Simulation summary

Tb6FeSb2 (P-62m) / r2SCAN+rVV10 / percent expansion of the a axis for 1% volume expansion: 0.29 / Δc/c$_0$ in percent at a ΔV/V$_0$ of 1%: 0.43
Ag6MnF12 (R-3) / r2SCAN+U / percent expansion of the a axis for 1% volume expansion: 0.35 / Δc/c$_0$ in percent at a ΔV/V$_0$ of 1%: 0.30
rutile CoF$_2$ / r2SCAN+U / percent expansion of the a axis for 1% volume expansion: 0.41 / Δc/c$_0$ in percent at a ΔV/V$_0$ of 1%: 0.17
NiAs-type MnSb (P63/mmc) / r2SCAN / percent expansion of the a axis for 1% volume expansion: 0.25 / Δc/c$_0$ in percent at a ΔV/V$_0$ of 1%: 0.49